Calculated properties

tetragonal BaIrGa in P4/nmm (start: HSE06) was studied in G0W0@HSE06 with spin-orbit coupling, where its margin of the class by G0W0 equals 0.42 eV, its inversion energy by G0W0 (negative if inverted) equals 0.42 eV and its lasting inversion energy by G0W0 equals 0.42 eV. ikunolite (Bi4S3) was studied in G0W0@HSE06 with spin-orbit coupling, where its margin of the class by G0W0 equals 0.14 eV.